First-principles data

compound & space group & case & method & change in net spin moment caused by a single vacancy [μB] \\
\hline
Hf3Zr5O15 & P1 & neutral Zr vacancy & DFT-r2SCAN & 0.00 \\
ZnGa$_4$As$_4$Te & I$\bar{4}$, #82 & neutral V$_\text{Zn}$ & DFT-r2SCAN & 0.00 \\
AgTe$_2$ & Pa$\bar{3}$, #205 & neutral V$_\text{Ag}$ & r2SCAN+rVV10 & 0.00 \\
AgMg2AlTe4 & I-42m & neutral Te vacancy & r2SCAN+rVV10 & 0.00 \\
Ag$_2$SbSe$_3$ & Pnma, #62 & neutral V$_\text{Ag}$ & r2SCAN+rVV10 & 0.00 \\
Hf$_2$Sb & P4/nmm, #129 & neutral V$_\text{Hf}$ & DFT-PBEsol & 0.00 \\
HgZnSiS4 & I-4 & neutral S vacancy & DFT-r2SCAN & 0.00 \\
Zr$_3$GeN & Cmcm, #63 & neutral V$_\text{N}$ & DFT-r2SCAN & 0.00 \\
Li$_2$MgHf$_2$N$_4$ & P6$_3$/mmc, #194 & neutral V$_\text{N}$ & DFT-r2SCAN & 0.00 \\
Lu$_3$ThV$_4$O$_{12}$ & Pm, #6 & neutral Vac$_\text{O}$ & DFT-r2SCAN & 0.19 \\
MgHgTe$_2$ & R3m, #160 & neutral V$_\text{Te}$ & r2SCAN+rVV10 & 0.00 \\
AgCuNa$_4$As$_2$ & C2/m, #12 & neutral silver vacancy (V$_{Ag}$) & r2SCAN+rVV10 & 0.87 \\